Calculated properties

Formula  Functional  Work of separation per unit area [J/m2]  Shortest interatomic distance across the interface [Å]  Interface dipole potential step ΔV [eV]
KNdTe₂ (10-14) grown on barium stannate (100)  r²SCAN+rVV10  1.03  2.37  0.438